| compound | symmetry | case | functional | longitudinal speed of sound in a polycrystal [km/s] | transverse speed of sound in a polycrystal [km/s] | elastic Debye temperature [K] | measured |
|---|---|---|---|---|---|---|---|
| fluorite-type PtGa2 | Fm-3m | - | PET-OMAD-S (machine-learned potential) | 3.874 | 1.607 | 209.4 | - |
| 3C-GaP | - | pressure: 2 GPa | PET-OMAD-S (machine-learned potential) | 5.894 | 3.268 | 401.8 | GaP (F-43m) at ambient pressure: longitudinal speed of sound 6.32 km/s (298 K), transverse speed of sound 3.75 km/s, Debye temperature 446 K (300 K) |